Computed values

According to r2SCAN+rVV10, LaICl2 (P21/m) has a 5d-projected electron count per La site in the occupied bands of 1.6, a 4f-projected electron count per La site in the occupied bands of 0.2, an occupied La 4f band centre relative to the VBM of -1.91 eV, a 5p-projected electron count per I site in the occupied bands of 5.3, an occupied I 5p band centre relative to the VBM of -1.10 eV and a 3p-projected electron count per Cl site in the occupied bands of 5.4. At the r2SCAN meta-GGA level, Mg3Pd4Ga2 (P-3m1, No. 164) shows a 4d-projected electron count per Pd site in the occupied bands of 9.5, a barycentre of the filled part of the Pd 4d band referenced to the Fermi energy of -3.45 eV, a 4s-projected electron count per Ga site in the occupied bands of 1.3, a barycentre of the filled part of the Ga 4s band referenced to the Fermi energy of -6.92 eV, a 4p-projected electron count per Ga site in the occupied bands of 2.7 and a barycentre of the filled part of the Ga 4p band referenced to the Fermi energy of -3.42 eV. At the r2SCAN+rVV10 level, C7H10N6O8 (C2/c, No. 15) shows a 2p-projected electron count per N site in the occupied bands of 3.8 and an occupied N 2p band centre relative to the VBM of -4.98 eV. At the r2SCAN+rVV10 level, YScC (C2/m) shows a 4d-projected electron count per Y site in the occupied bands of 1.9, a 3d-projected electron count per Sc site in the occupied bands of 1.6, a 2p-projected electron count per C site in the occupied bands of 3.5 and a barycentre of the filled part of the C 2p band referenced to the Fermi energy of -2.24 eV. According to r2SCAN meta-GGA, Ca3Hf2TaN6 (C2/m) has a 5d-projected electron count per Hf site in the occupied bands of 2.1, a barycentre of the filled part of the Hf 5d band referenced to the Fermi energy of -4.64 eV, a 5d-projected electron count per Ta site in the occupied bands of 2.8, a barycentre of the filled part of the Ta 5d band referenced to the Fermi energy of -4.99 eV, a 2p-projected electron count per N site in the occupied bands of 4.4 and a barycentre of the filled part of the N 2p band referenced to the Fermi energy of -4.22 eV. At the r2SCAN meta-GGA level, HfMnAl5 (P4/mmm, No. 123) shows a 5d-projected electron count per Hf site in the occupied bands of 3.4, a barycentre of the filled part of the Hf 5d band referenced to the Fermi energy of -2.79 eV, a 3d-projected electron count per Mn site in the occupied bands of 6.1, a barycentre of the filled part of the Mn 3d band referenced to the Fermi energy of -1.97 eV, a 3p-projected electron count per Al site in the occupied bands of 2.1 and a barycentre of the filled part of the Al 3p band referenced to the Fermi energy of -3.68 eV. At the r2SCAN meta-GGA level, Mg4IrCu2 (R-3m, No. 166) shows a 5d-projected electron count per Ir site in the occupied bands of 8.7, a barycentre of the filled part of the Ir 5d band referenced to the Fermi energy of -2.26 eV, a 3d-projected electron count per Cu site in the occupied bands of 9.9 and a barycentre of the filled part of the Cu 3d band referenced to the Fermi energy of -3.06 eV. According to r2SCAN meta-GGA, Ca2Cu4InSn3 (P-4m2, No. 115) has a 3d-projected electron count per Cu site in the occupied bands of 9.8, a barycentre of the filled part of the Cu 3d band referenced to the Fermi energy of -3.27 eV, a 5s-projected electron count per In site in the occupied bands of 1.3, a barycentre of the filled part of the In 5s band referenced to the Fermi energy of -5.73 eV, a 5p-projected electron count per In site in the occupied bands of 2.5 and a barycentre of the filled part of the In 5p band referenced to the Fermi energy of -3.13 eV. According to r2SCAN+rVV10, KRe4O8F13 (C2, No. 5) has a 3p-projected electron count per K site in the occupied bands of 6.0, an occupied K 3p band centre relative to the VBM of -9.41 eV, a 5d-projected electron count per Re site in the occupied bands of 3.7, an occupied Re 5d band centre relative to the VBM of -4.65 eV, a 2p-projected electron count per O site in the occupied bands of 4.4 and an occupied O 2p band centre relative to the VBM of -2.01 eV. According to r2SCAN+rVV10, SnSbTeSe2 (P21/m, No. 11) has a 5s-projected electron count per Sn site in the occupied bands of 1.6, a barycentre of the filled part of the Sn 5s band referenced to the Fermi energy of -6.55 eV, a 5p-projected electron count per Sn site in the occupied bands of 2.0, a 5s-projected electron count per Sb site in the occupied bands of 1.9, a barycentre of the filled part of the Sb 5s band referenced to the Fermi energy of -8.90 eV and a 5p-projected electron count per Sb site in the occupied bands of 2.6. According to r2SCAN+rVV10, C12H16AgClN4O6 (P-421c, No. 114) has a 4d-projected electron count per Ag site in the occupied bands of 9.8, an occupied Ag 4d band centre relative to the VBM of -0.95 eV, a 2p-projected electron count per C site in the occupied bands of 2.7, an occupied C 2p band centre relative to the VBM of -4.87 eV, a 2p-projected electron count per O site in the occupied bands of 4.7 and an occupied O 2p band centre relative to the VBM of -2.93 eV. According to r2SCAN meta-GGA, BaMg4Ge2 (P42/mnm) has a 5p-projected electron count per Ba site in the occupied bands of 6.0, a barycentre of the filled part of the Ba 5p band referenced to the Fermi energy of -13.68 eV, a 4s-projected electron count per Ge site in the occupied bands of 1.8, a barycentre of the filled part of the Ge 4s band referenced to the Fermi energy of -8.31 eV, a 4p-projected electron count per Ge site in the occupied bands of 4.3 and a barycentre of the filled part of the Ge 4p band referenced to the Fermi energy of -2.17 eV. According to r2SCAN meta-GGA, CaPbSiO5 (C2/c, No. 15) has a 2p-projected electron count per O site in the occupied bands of 5.1 and an occupied O 2p band centre relative to the VBM of -2.00 eV. According to r2SCAN+rVV10, Ce4B4At5 (C2/m, No. 12) has a 6p-projected electron count per At site in the occupied bands of 5.2 and an occupied At 6p band centre relative to the VBM of -3.91 eV. At the r2SCAN meta-GGA level, Sc8GeSe4S3 (R-3m) shows a 3d-projected electron count per Sc site in the occupied bands of 1.9, a barycentre of the filled part of the Sc 3d band referenced to the Fermi energy of -3.30 eV, a 4s-projected electron count per Ge site in the occupied bands of 1.4, a barycentre of the filled part of the Ge 4s band referenced to the Fermi energy of -9.18 eV, a 4p-projected electron count per Ge site in the occupied bands of 3.4 and a barycentre of the filled part of the Ge 4p band referenced to the Fermi energy of -2.50 eV. According to r2SCAN meta-GGA, Ba3AgGa (C2/m) has a 5p-projected electron count per Ba site in the occupied bands of 6.0, a barycentre of the filled part of the Ba 5p band referenced to the Fermi energy of -14.49 eV, a 4d-projected electron count per Ag site in the occupied bands of 9.9, a barycentre of the filled part of the Ag 4d band referenced to the Fermi energy of -4.86 eV, a 4s-projected electron count per Ga site in the occupied bands of 1.4 and a barycentre of the filled part of the Ga 4s band referenced to the Fermi energy of -5.86 eV. At the r2SCAN meta-GGA level, Sc3FeRu2 (P4/mmm, No. 123) shows a 3d-projected electron count per Sc site in the occupied bands of 1.9, a barycentre of the filled part of the Sc 3d band referenced to the Fermi energy of -1.85 eV, a 3d-projected electron count per Fe site in the occupied bands of 6.6, a barycentre of the filled part of the Fe 3d band referenced to the Fermi energy of -2.66 eV, a 4d-projected electron count per Ru site in the occupied bands of 7.6 and a barycentre of the filled part of the Ru 4d band referenced to the Fermi energy of -1.85 eV. According to r2SCAN meta-GGA, Ba2AgAu6Ga (R-3m, No. 166) has a 5p-projected electron count per Ba site in the occupied bands of 6.0, a barycentre of the filled part of the Ba 5p band referenced to the Fermi energy of -14.43 eV, a 4d-projected electron count per Ag site in the occupied bands of 9.8, a barycentre of the filled part of the Ag 4d band referenced to the Fermi energy of -4.86 eV, a 5d-projected electron count per Au site in the occupied bands of 9.8 and a barycentre of the filled part of the Au 5d band referenced to the Fermi energy of -4.57 eV. At the r2SCAN meta-GGA level, AgAu2Zn3 (Cmmm, No. 65) shows a 4d-projected electron count per Ag site in the occupied bands of 9.9, a barycentre of the filled part of the Ag 4d band referenced to the Fermi energy of -5.40 eV, a 5d-projected electron count per Au site in the occupied bands of 9.8, a barycentre of the filled part of the Au 5d band referenced to the Fermi energy of -5.18 eV, a 3d-projected electron count per Zn site in the occupied bands of 10 and a barycentre of the filled part of the Zn 3d band referenced to the Fermi energy of -7.92 eV. According to r2SCAN meta-GGA, Ca2Pd4SbAs3 (P-4m2, No. 115) has a 4d-projected electron count per Pd site in the occupied bands of 9.3, a barycentre of the filled part of the Pd 4d band referenced to the Fermi energy of -3.43 eV, a 5s-projected electron count per Sb site in the occupied bands of 1.7, a barycentre of the filled part of the Sb 5s band referenced to the Fermi energy of -9.60 eV, a 5p-projected electron count per Sb site in the occupied bands of 3.4 and a barycentre of the filled part of the Sb 5p band referenced to the Fermi energy of -3.80 eV. According to r2SCAN+rVV10, C16H24MgN2O8 (P-1) has a 2p-projected electron count per N site in the occupied bands of 3.6, an occupied N 2p band centre relative to the VBM of -3.41 eV, a 1s-projected electron count per H site in the occupied bands of 0.7, an occupied H 1s band centre relative to the VBM of -5.49 eV, a 2p-projected electron count per C site in the occupied bands of 2.7 and an occupied C 2p band centre relative to the VBM of -4.45 eV. At the r2SCAN meta-GGA level, TbCo3Ga2 (P6/mmm, No. 191) shows a 4p-projected electron count per Ga site in the occupied bands of 2.5 and a barycentre of the filled part of the Ga 4p band referenced to the Fermi energy of -3.65 eV. At the r2SCAN+U level, Ba2LuCu3O6 (P4/mmm, No. 123) shows a 5p-projected electron count per Ba site in the occupied bands of 5.9, an occupied Ba 5p band centre relative to the VBM of -11.44 eV, a 5d-projected electron count per Lu site in the occupied bands of 1.2, an occupied Lu 5d band centre relative to the VBM of -3.82 eV, a 4f-projected electron count per Lu site in the occupied bands of 14 and an occupied Lu 4f band centre relative to the VBM of -3.03 eV. According to r2SCAN meta-GGA, V6Rh5Pt (Immm, No. 71) has a 3d-projected electron count per V site in the occupied bands of 3.8, a barycentre of the filled part of the V 3d band referenced to the Fermi energy of -2.01 eV, a 4d-projected electron count per Rh site in the occupied bands of 8.2, a barycentre of the filled part of the Rh 4d band referenced to the Fermi energy of -3.22 eV, a 5d-projected electron count per Pt site in the occupied bands of 8.8 and a barycentre of the filled part of the Pt 5d band referenced to the Fermi energy of -4.34 eV.